Calculated properties

formula  symmetry  case  theory  remark  result
AgAlGaHgO4  P-6m2  superlattice, 2/2 stacking  SevenNet-l3i5 (machine-learned potential)  -  elastic constant C44 12.15 GPa; Poisson's ratio from the Hill-averaged bulk and shear moduli 0.357
BaYCu2Pb2  P-3m1  -  PET-OMat-S (machine-learned potential)  -  elastic constant C44 21.88 GPa; Poisson's ratio from the Hill-averaged bulk and shear moduli 0.252; longitudinal wave speed cL in a polycrystal 3.220 km s⁻¹; aggregate shear-wave velocity VS 1.854 km s⁻¹; ΘD (elastic) 204.7 K
Mn6Zn7  R-3m  -  MACE-MPA-0 (machine-learned potential)  not the ground state  elastic constant C44 27.47 GPa; Poisson's ratio from the Hill-averaged bulk and shear moduli 0.246; longitudinal wave speed cL in a polycrystal 3.970 km s⁻¹; aggregate shear-wave velocity VS 2.305 km s⁻¹; ΘD (elastic) 315.9 K
AlN2Sc  P4/nmm  -  PET-OMAD-S (machine-learned potential)  -  elastic constant C44 196.7 GPa; Poisson's ratio from the Hill-averaged bulk and shear moduli 0.182; longitudinal wave speed cL in a polycrystal 10.29 km s⁻¹; aggregate shear-wave velocity VS 6.413 km s⁻¹; ΘD (elastic) 981.2 K
Ba3Fe2PbSe9  P-3m1  -  r²SCAN  -  elastic constant C44 -8.94 GPa; largest local spin magnetic moment μ_spin 3.308 μ_B
AgAu2Cu  P4/mmm  -  PET-MAD-S 1.6 (machine-learned potential)  -  elastic constant C44 49.32 GPa; Poisson's ratio from the Hill-averaged bulk and shear moduli 0.370; longitudinal wave speed cL in a polycrystal 3.288 km s⁻¹; aggregate shear-wave velocity VS 1.494 km s⁻¹; ΘD (elastic) 198.6 K
BiCdGaSe  R3m  -  PET-OMat-S (machine-learned potential)  -  elastic constant C44 14.89 GPa; Poisson's ratio from the Hill-averaged bulk and shear moduli 0.299; longitudinal wave speed cL in a polycrystal 3.148 km s⁻¹; aggregate shear-wave velocity VS 1.685 km s⁻¹; ΘD (elastic) 176.5 K
Ga2S2Te  I41md  -  SG4  -  elastic constant C44 20.94 GPa; Poisson's ratio from the Hill-averaged bulk and shear moduli 0.201; longitudinal wave speed cL in a polycrystal 3.459 km s⁻¹; aggregate shear-wave velocity VS 2.116 km s⁻¹; ΘD (elastic) 238.2 K